DFT results

DFT (r2SCAN) run on CuIrRhTi (Pmmm, No. 47) finished: interband ε2 averaged over 800–2500 nm = 33
DFT (r2SCAN) run on In3Hf4 (P6/mmm, No. 191) finished: interband ε2 averaged over 800–2500 nm = 38
DFT (r2SCAN) run on ordered Hf0.5Zr0.5Ni2Al (P-6m2, No. 187) finished: interband ε2 averaged over 800–2500 nm = 23
DFT (r2SCAN) run on YHfIn6 (P4/mmm) finished: interband ε2 averaged over 800–2500 nm = 43
DFT (r2SCAN) run on Y6Ge2SbS3 (C2/m, No. 12) finished: interband ε2 averaged over 800–2500 nm = 5.9
r2SCAN+rVV10 run on Bi4Au2Ni (R-3m, No. 166) finished: interband ε2 averaged over 800–2500 nm = 58
DFT (r2SCAN) run on CoSc2Ge3 (Cm, No. 8) finished: interband ε2 averaged over 800–2500 nm = 41
DFT (r2SCAN) run on RhZrGe (P-62m, No. 189) finished: interband ε2 averaged over 800–2500 nm = 27